{"formula": "monoclinic Tl2UZr2Se6", "sg": "C2/m", "xc": "r²SCAN+rVV10", "size of the spin moment per uranium atom with spin-orbit interaction included [μB]": 2.25, "size of the spin moment per zirconium atom with spin-orbit interaction included [μB]": 0.25, "total spin moment (SOC included) [μB per formula unit]": 3.48}
{"formula": "orthorhombic BiCu2O2(PO4)", "sg": "Pnma", "xc": "r²SCAN+U", "size of the spin moment per copper atom with spin-orbit interaction included [μB]": 0.70}
{"formula": "cubic Mn2Ir6B", "sg": "Fm-3m", "xc": "DFT-r2SCAN", "size of the spin moment per manganese atom with spin-orbit interaction included [μB]": 3.90}
{"formula": "trigonal Pd2Pt", "sg": "P-3m1", "xc": "DFT-r2SCAN", "size of the spin moment per palladium atom with spin-orbit interaction included [μB]": 0.25, "size of the spin moment per platinum atom with spin-orbit interaction included [μB]": 0.20, "total spin moment (SOC included) [μB per formula unit]": 0.67}